Computed values

crystal; space group; method; calculated Eg^dir − Eg (DD-RSH-CAM) [eV]
BiSrRb; P4/nmm; DD-RSH-CAM with spin-orbit coupling; 0.00
ZnBr3Cl; P2_1/m; DD-RSH-CAM with spin-orbit coupling; 0.05
BaB2Se6; Cmce; DD-RSH-CAM with spin-orbit coupling; 0.00
NaLi2P; Pmmn; DD-RSH-CAM; 0.01
thorium oxysulfide; P4/nmm; DD-RSH-CAM with spin-orbit coupling; 0.00
calcium sulfate; I4_1/amd; DD-RSH-CAM; 0.00